Compound & Space group & Functional & Remark & Result \\
\hline
NiIrSi$_2$ & Pmn2$_1$ & PET-OMat-S (machine-learned potential) & - & conventional cell volume 108.3 Å³; number of atoms in the cell 8 \\
RhFe$_7$V$_4$Si$_4$ & P$\bar{4}$3m & PBEsol & - & conventional cell volume 177.1 Å³; number of atoms in the cell 16; volume per atom 11.07 Å³ \\
Al$_2$Ba$_4$O$_7$ & P6$_3$/mmc & PBEsol & - & conventional cell volume (Z = 2) 504.1 Å³ \\
Ni$_4$Nb & Imma & r2SCAN & - & conventional cell volume 235.4 Å³; number of formula units Z 4; volume per atom 11.77 Å³ \\
ZnRh$_2$Ba & C2/m & PET-OMat-S (machine-learned potential) & - & conventional cell volume 195.4 Å³; number of formula units Z 2 \\
TiMnF$_6$ & P$\bar{1}$ & HSEsol & - & conventional cell volume (8 atoms) 120.3 Å³ \\
Sn$_3$Y$_5$ & P6$_3$/mcm & vdW-DF3-opt2 & - & conventional cell volume (Z = 2) 446.9 Å³; volume per atom 27.93 Å³ \\
Ga$_3$ZnAu$_2$ & Pn$\bar{3}$m & PBEsol & - & conventional cell volume (12 atoms) 220.3 Å³ \\
TlFrCl$_2$ & R$\bar{3}$m & r2SCAN+rVV10 & - & conventional cell volume (hexagonal axes, 12 atoms) 451.1 Å³; volume per atom 37.59 Å³ \\
Al$_2$Ga$_3$Y$_2$ & Cmcm & r2SCAN & - & conventional cell volume 560.8 Å³; number of formula units Z 4 \\
Ni$_4$RuCo$_3$Si$_4$ & Pm & SevenNet-l3i5 (machine-learned potential) & doubtful: it relaxed to a cell whose proportions differ from the given one's by over 8% & conventional cell volume (Z = 1) 137.0 Å³; volume per atom 11.41 Å³ \\
FeMn$_2$N$_3$ & C2/c & r2SCAN & - & conventional cell volume 506.9 Å³; number of atoms in the cell 48 \\
B1 InN & - & r2SCAN & - & conventional cell volume (Z = 4) 101.4 Å³ \\
rock-salt HfN & Fm-3m & r2SCAN & - & conventional cell volume 91.82 Å³; number of atoms in the cell 8; volume per atom 11.48 Å³ \\
GaMoW & I4mm & HSE06 & - & conventional cell volume 91.71 Å³; number of formula units Z 2 \\
Tm7Ta8MnC16 & P-1 & r2SCAN & - & conventional cell volume (Z = 1) 399.4 Å³ \\